Crystal	Symmetry	Functional	Remark	Result
CaY6ZrCON6	P4/mmm	r2SCAN+rVV10	-	magnetic moment per formula unit 0.00 μB
manganese ditelluride	R$\bar{3}$m, rhombohedral	HSE06	-	magnetic moment 3.16 μB/formula unit
NpLaLi$_{2}$O$_{2}$Se$_{2}$	P4mm, tetragonal	r²SCAN	-	total magnetic moment per formula unit 0.00 μB
Pd$_{3}$Cu$_{5}$Co	Imm2, orthorhombic	r²SCAN	another spin order may be lower	net magnetic moment 2.54 μB per formula unit
YTiO3	P63/mmc	r²SCAN	-	net magnetic moment 0.23 μB/formula unit
HfIn$_{2}$O$_{5}$	Cmcm, orthorhombic	r²SCAN	-	total magnetic moment per formula unit 0.00 μB
VZr$_{2}$Si$_{2}$Ge	Cmmm, orthorhombic	r2SCAN+rVV10	another spin order may be lower	magnetic moment 1.10 μB per formula unit
CoMnGe	Ima2, orthorhombic	r²SCAN	-	total magnetic moment 4.36 μB per formula unit
NaV3F10	C2/c	r2SCAN+U	-	total spin moment 6.00 μB/formula unit
PbBa$_{2}$TeO$_{6}$	C2/m, monoclinic	HSE06	-	total magnetic moment 0.00 μB/formula unit
LuZr2As3 (lutetium zirconium arsenide)	P6_3/mmc, #194	r²SCAN	-	magnetic moment 0.00 μB per formula unit
W$_{3}$Ba$_{5}$Li$_{2}$O$_{15}$	P6$_{3}$mc, hexagonal	r²SCAN	-	magnetic moment 0.00 μB/formula unit
SnAl$_{3}$La$_{2}$	P6/mmm, hexagonal	r²SCAN	-	net moment m per formula unit 0.00 μ_B
MoKCs$_{2}$F$_{6}$	Fm$\bar{3}$m, cubic	r2SCAN+D3(BJ)-ATM	-	total spin moment 3.0 μB per formula unit
FeAgSe$_{2}$	Pc, monoclinic	r2SCAN+rVV10	-	magnetic moment 0.00 μB/formula unit
IrFe$_{5}$	P4/mmm, tetragonal	optB88-vdW	-	total spin moment 13.43 μB per formula unit